Computed values

Rb3Sb2 in P4/mbm
functional: r2SCAN+rVV10
volume of the conventional unit cell: 457.3 Å³
number of formula units Z: 2

Ra2PdAg in Amm2
functional: r²SCAN
volume of the conventional unit cell (Z = 2): 287.3 Å³
volume per atom: 35.91 Å³

MnFe2Co in P4/mmm
functional: r²SCAN
volume of the conventional unit cell (Z = 2): 95.52 Å³

Sr2BiTaO6 in Amm2
functional: GGA-PBEsol
volume of the conventional unit cell: 328.8 Å³
number of atoms in the cell: 20